Computed values

crystal  symmetry  functional  result
LaAg3Al  I4mm  r2SCAN  unit cell volume (10 atoms) 219.4 Å³
hexagonal Se2 Sn2 W1  P6$_3$/mmc  rev-vdW-DF2  volume of the unit cell 251.3 Å³; number of atoms in the cell 10